{"formula": "trigonal La1 Sb1 Zn1", "sg": "P3m1, No. 156", "xc": "r²SCAN+rVV10", "5s orbital population per Sb atom (occupied states)": 1.6, "DOS-weighted average of E − E_F over occupied Sb 5s states [eV]": -10.32, "5p orbital population per Sb atom (occupied states)": 4.0, "DOS-weighted average of E − E_F over occupied Sb 5p states [eV]": -3.42}
{"formula": "rhombohedral C5 Mo1 Ti4", "sg": "R-3m, No. 166", "xc": "DFT-r2SCAN", "Ti 3d contribution to N(E_F) in states per eV per Ti atom": 0.22, "Mo 4d contribution to N(E_F) in states per eV per Mo atom": 0.53, "C 2p contribution to N(E_F) in states per eV per C atom": 0.13}
{"formula": "monazite lanthanum phosphate", "case": "(001) slab, top layer a half-occupied layer of O, then La, from the bulk band edges", "xc": "DFT-HSE06", "valence band maximum below the vacuum level [eV]": 8.50}
{"formula": "monoclinic Ag2 Ba1 Se2 Si1 Te2", "sg": "C2, No. 5", "xc": "r²SCAN+rVV10", "minimum silicon–selenium bond distance d_min [Å]": 2.28, "minimum silicon–tellurium bond distance d_min [Å]": 2.51, "minimum silver–selenium bond distance d_min [Å]": 2.62, "minimum barium–selenium bond distance d_min [Å]": 3.43}
{"formula": "monoclinic Cd1 Mg2 S1 Te4 Zn2", "sg": "Cm, No. 8", "xc": "r²SCAN+rVV10", "average electron effective mass [mₑ]": 0.17}
{"formula": "monoclinic As1 Ba2 In1 O1", "sg": "P2_1/m, No. 11", "xc": "r²SCAN+rVV10", "elastic stiffness constant C44 [GPa]": 30.7, "elastic stiffness constant C55 [GPa]": 15.7, "elastic stiffness constant C66 [GPa]": 26.2, "elastic stiffness constant C15 [GPa]": -4.6, "elastic stiffness constant C25 [GPa]": 6.6, "elastic stiffness constant C35 [GPa]": 1.0}
{"formula": "chalcopyrite CuBSe2", "sg": "I-42d, No. 122", "case": "p-type conduction", "xc": "r²SCAN + SOC", "maximum PF/τ at 300 K [×10¹⁰ W/(m K² s)]": 12, "maximum PF/τ at 600 K [×10¹⁰ W/(m K² s)]": 38, "maximum PF/τ at 900 K [×10¹⁰ W/(m K² s)]": 59}
{"formula": "Ag14AuTe", "sg": "Amm2", "xc": "DFT-r2SCAN", "d_NN(Ag–Ag) [Å]": 2.86, "minimum silver–gold bond distance d_min [Å]": 2.93, "minimum silver–tellurium bond distance d_min [Å]": 2.93}
{"formula": "tetragonal Bi1 Tl1", "sg": "P4/mmm, No. 123", "xc": "r²SCAN+rVV10", "formation energy ΔE_cp relative to the most competing phases [meV per atom]": 31}
{"formula": "cubic magnesium hexafluorotitanate (MgTiF6)", "sg": "Fm-3m, No. 225", "xc": "DFT-r2SCAN", "remark": "has imaginary modes", "high-frequency dielectric constant": 2.14, "RI": 1.46, "double refraction": 0.000, "below-bandgap Fresnel reflectance": 0.035, "electronic polarisability [Å³ per formula unit]": 7.46, "frequency of the highest polar LO mode [1/cm]": 738}
{"formula": "trigonal F6 Fe1 K1 Pd1", "sg": "P312, No. 149", "xc": "r²SCAN+U", "mean Bader atomic volume of potassium [Å³]": 20.7, "mean Bader atomic volume of iron [Å³]": 7.3, "mean Bader atomic volume of palladium [Å³]": 15.7, "mean Bader atomic volume of fluorine [Å³]": 16.2}
{"formula": "monoclinic As3 Be2 P1 Sn2", "sg": "C2, No. 5", "xc": "DFT-r2SCAN", "mean Bader atomic volume of beryllium [Å³]": 2.6, "mean Bader atomic volume of tin [Å³]": 23.2, "mean Bader atomic volume of arsenic [Å³]": 30.7, "mean Bader atomic volume of phosphorus [Å³]": 29.3}
{"formula": "Y2LaSi6", "sg": "P6/mmm", "xc": "OFR2", "formation energy per atom [eV/atom]": -0.58}
{"formula": "cubic C1 Sc3 Si1", "sg": "Pm-3m, No. 221", "xc": "DFT-r2SCAN", "formation energy per atom [eV/atom]": -0.78}
{"formula": "amorphous Si84P16 oxide", "xc": "DFT-r2SCAN", "remark": "a learned potential made the glass", "static relative permittivity": 3.938}
{"formula": "tetragonal Ir1 Mn3", "sg": "P4/mmm, No. 123", "xc": "DFT-r2SCAN", "unsigned on-site spin magnetic moment (Mn, w/ SOC) [μ_B]": 3.75, "unsigned on-site spin magnetic moment (Ir, w/ SOC) [μ_B]": 0.53, "net spin moment μ_S from a spin-orbit calculation [μB per formula unit]": 4.43}
{"formula": "tetragonal Au1 Cu9 Pt2", "sg": "P4/mmm, No. 123", "xc": "DFT-r2SCAN", "Pt 5d contribution to N(E_F) in states per eV per Pt atom": 0.21, "Cu 3d contribution to N(E_F) in states per eV per Cu atom": 0.11, "Au 5d contribution to N(E_F) in states per eV per Au atom": 0.047}
{"formula": "ZrOsP", "sg": "P-62m", "xc": "DFT-r2SCAN", "mean atoms-in-molecules (AIM) charge on Zr [e]": 1.68, "mean atoms-in-molecules (AIM) charge on Os [e]": -0.66, "mean atoms-in-molecules (AIM) charge on P [e]": -1.02}
{"formula": "hexagonal Mo1 Nb1 Si1", "sg": "P-62m, No. 189", "xc": "DFT-r2SCAN", "450 nm reflectance [%]": 56, "550 nm reflectance [%]": 59, "633 nm reflectance [%]": 57, "650 nm reflectance [%]": 57}
{"formula": "cubic B1 Co3 Ti1", "sg": "Pm-3m, No. 221", "xc": "rSCAN", "formation energy per atom [eV/atom]": -0.19}
{"formula": "monoclinic Br1 F1 Zn1", "sg": "P2_1/c, No. 14", "xc": "DFT-HSE06", "calculated band gap energy E_g of the free-standing monolayer [eV]": 5.55}
{"formula": "cubic manganese hexafluorotitanate (MnTiF6)", "sg": "Fm-3m, No. 225", "case": "(110) slab, top layer 2 F, then MnTiF2, from the bulk band edges", "xc": "r²SCAN+U", "surface electron affinity (EA) [eV]": 4.81}
{"formula": "orthorhombic Ag4 Ca3 Ga4", "sg": "Immm, No. 71", "xc": "DFT-r2SCAN", "elastic stiffness constant C44 [GPa]": 21.9, "elastic stiffness constant C55 [GPa]": 33.1, "elastic stiffness constant C66 [GPa]": 30.9}
{"formula": "monoclinic Au1 Ba8 Ga2", "sg": "C2/m, No. 12", "xc": "DFT-r2SCAN", "rigidity modulus [GPa]": 8.0, "Young's modulus (Y) [GPa]": 20.5, "lateral contraction ratio ν": 0.27, "density [g/cm3]": 4.98, "bulk modulus [GPa]": 14.5, "universal anisotropy index (5G_V/G_R + K_V/K_R − 6)": 0.88}
{"formula": "monoclinic Br3 Cl1 Cu2", "sg": "C2/m, No. 12", "xc": "r²SCAN+U+rVV10", "volume per atom [Å³/atom]": 23.9}
{"formula": "tetragonal Ga1 Nb1 O6 Sr2", "sg": "I4/m, No. 87", "case": "Li_Sr defect", "xc": "r²SCAN with HSE06 band edges", "remark": "further charges may be stable", "E_ZPL (electron capture, initial charge 0) [eV]": 4.28, "relaxation energy for electron capture in charge state 0 [eV]": 1.19, "average phonon energy for electron capture in charge state 0 [meV]": 54, "HR factor S, lower limit (e⁻ capture, charge state 0)": 21.8, "classical ΔE_b for nonradiative electron capture at charge 0 [eV]": 2.01, "peak photon energy emitted if electron capture by the 0 charge state is radiative [eV]": 3.09}
{"formula": "hexagonal B2 Mn3 Y1", "sg": "P6/mmm, No. 191", "xc": "DFT-r2SCAN", "DOS at E_F [per eV per atom]": 0.58}
{"formula": "PtGe2", "sg": "Fm-3m", "case": "on the lattice of PtSn2", "xc": "DFT-HSE06", "wavenumber of the lowest-lying optical phonon at the Brillouin zone centre (negative if imaginary) [1/cm]": 78.88}
{"formula": "monoclinic Mn1 Pa2 S6 Tl2", "sg": "C2/m, No. 12", "xc": "DFT-HSE06", "calculated bandgap [eV]": 1.60}
{"formula": "tetragonal Ag2 K1 S4 Sb1", "sg": "I-42m, No. 121", "case": "neutral v_Ag defect, at the Ag-rich extreme", "xc": "r²SCAN+rVV10", "defect formation energy without geometry optimisation [eV]": 0.59}
{"formula": "Zr2TiNb3N6", "sg": "P3m1", "case": "neutral N vacancy (site 1 of 6), 48-atom cell", "xc": "DFT-r2SCAN", "DOS within ~0.4 eV of E_F [states/eV per atom]": 0.364}
{"formula": "trigonal Li1 Rh1 Se2", "sg": "P-3m1, No. 164", "case": "at p = 16 GPa", "xc": "rMGGAC", "calculated direct band gap [eV]": 1.265}